Computed values

Pb2HgO2Cl2 (space group C2/m) / HSE06 / calculated band gap 3.19 eV
Al2PSb (space group R3m) / LDA / calculated band gap 0.44 eV
CsCaH3 (space group Pm-3m) / PBEsol / calculated band gap 2.88 eV
BaErCuS3 (space group Cmcm) / HSE06 (remark: 4f levels left out) / calculated band gap 2.00 eV
Ge2SbBiSe5, two-dimensional (2D) nanosheet, bilayer, 180° twist, Se above subsurface Se / rev-vdW-DF2 / calculated band gap 0.37 eV
2H-SiC / GW (G0W0@PBE) / calculated band gap 3.13 eV [expt.: band gap 3.33 eV (2H, indirect)]
Cs2Ba(O2)2 (space group Ibam) / HSE06 / calculated band gap 4.30 eV
LuBr3 (space group P6_3/mmc) / HSE06 / calculated band gap 4.52 eV